{"compound": "rhombohedral Pt1 S6 Sn1 Ti1", "space_group": "R3, rhombohedral", "system": "+2.4% biaxial strain in the (0001) plane", "method": "rVV10", "average in-plane stress (tensile positive) [GPa]": 2.693}
{"compound": "CsTlAgBr6", "space_group": "C2", "method": "r2SCAN+rVV10", "conduction-band effective mass along b [m_0]": 8.9, "effective mass of electrons normal to the (100) plane [m_0]": 21, "conduction-band effective mass along c [m_0]": 27}
{"compound": "Mn3TiO8", "space_group": "Pm", "method": "r2SCAN+U", "remark": "without LO-TO splitting", "ω_max(Γ) [cm⁻¹]": 810}
{"compound": "Hf4FeZn3", "space_group": "P4/mmm", "method": "r²SCAN", "remark": "metallic, and in good metals electrons carry most of the heat", "B/G": 2.28, "longitudinal elastic wave velocity (v_l) [km s⁻¹]": 4.16, "sound velocity v_T (shear mode) [km s⁻¹]": 2.19, "average sound speed v_avg [km s⁻¹]": 2.45, "θ_D [K]": 282, "lower limit of lattice thermal conductivity [W m-1 K-1]": 0.71}